First-principles data

Q: What does PBE give for Eu3CoO4 (Pm-3m, no. 221)?
A: The unit cell volume is 118.5 Å³ and the number of formula units Z is 1.

Task: estimate the r²SCAN+U result for AgMnAs2O7 (C2, no. 5).
Answer: unit cell volume (Z = 2) 276.8 Å³

Q: What does r²SCAN+U give for LiBa2AlO4 (I-4, no. 82)?
A: The unit cell volume (Z = 2) is 241.0 Å³.

Task: estimate the r2SCAN result for ilmenite cadmium metastannate.
Answer: unit cell volume (hexagonal axes, Z = 6) 390.3 Å³